DFT (r2SCAN) run on BaPt4Ge4 [I4/m] finished: Fermi-level density of states g(EF) in the presence of SOC = 0.28 per eV per atom
hybrid DFT (HSE06) run on Ta2CN [P3m1] finished: theoretical energy gap = 0.0 eV
DFT (r2SCAN) run on Cd2ZnGa3As3S3 [Pmm2] finished: theoretical minimum direct band gap = 0.93 eV
DFT (r2SCAN) run on Ni4RhCu3 [P2/c] finished: mean Bader atomic volume of nickel = 10.9 Å^3, mean Bader atomic volume of rhodium = 14.8 Å^3, mean Bader atomic volume of copper = 10.8 Å^3
r2SCAN+rVV10 run on Co(C2H8N2)(C2O4) [P-1] finished: theoretical minimum direct band gap = 1.85 eV
DFT (r2SCAN) run on GaRhO3 [P6_3/mmc] finished: magnetic moment per atom = 0.0 Bohr magnetons per atom
HSE06+SOC run on Pb2O3 [Cmcm], holes finished: thermoelectric power (TEP) at 600 K with doping of 1e+18 per cubic centimetre = 767 uV/K, thermoelectric power (TEP) at 600 K with doping of 1e+19 per cubic centimetre = 569 uV/K, thermoelectric power (TEP) at 600 K with doping of 1e+20 per cubic centimetre = 374 uV/K, thermoelectric power (TEP) at 600 K with doping of 1e+21 per cubic centimetre = 195 uV/K
r2SCAN+rVV10 run on I4/mcm Ba3TiS5(001) on Fm-3m MgO(100) finished: work of interfacial separation = 0.43 J/m2, minimum interfacial distance = 2.52 angstrom, interfacial dipole = 0.35 eV
r2SCAN+D4 run on AgIO3 [Pca21] finished: enthalpy of formation = -0.4 eV/atom [expt.: formation enthalpy = -171.1 kJ/mol (298 K)]
r2SCAN+rVV10 with HSE06 band edges run on ZnGa2O4(110)/ScNiSb(110) interface finished: VBO (film − the substrate) = -3.66 eV, CBO (film − the substrate) = 0.403 eV
r2SCAN+SOC run on Rb2NaInI4 [P2/m] finished: valence-band spin-splitting energy = 0.00 meV, VB spin-splitting coefficient α = 0.00 eV Å, conduction-electron spin splitting = 0.00 meV, k-linear conduction-band spin-splitting coefficient = 0.00 eV Å
r2SCAN+U run on Li2BiNi3O8 [P4332] finished: bulk modulus K = 119 GPa
DFT (r2SCAN) run on Dy2CoSi2 [C2/m] finished: Dy 5d electron count per atom (filled states) = 2.2, dysprosium 5d band centre (filled states only, Fermi level at zero) = -2.31 eV, Co 3d electron count per atom (filled states) = 7.9, cobalt 3d band centre (filled states only, Fermi level at zero) = -1.90 eV, Si 3p electron count per atom (filled states) = 3.0, silicon 3p band centre (filled states only, Fermi level at zero) = -2.79 eV
r2SCAN with HSE06 band edges run on Cu3PSe3S [Cm], Cu monovacancy, Wyckoff position 2a at (0, 0, 0), chemical potentials most favourable to the defect finished: E_f(q = 0, EF = E_VBM) = 0.23 eV, E_f(q = -1, EF = E_VBM) = 0.27 eV
DFT (r2SCAN) run on LiPb2IO6 [C2/m] finished: enthalpy of formation = -1.1 eV/atom
DFT (r2SCAN) run on PbRe2O6 [R-3m], ISPIN = 1 finished: average volume per atom = 13 Å^3/atom